Crystal; Symmetry; Theory; net magnetisation per formula unit [μ_B]
FeTiOsO6; P312, No. 149; r2SCAN+U; 2.00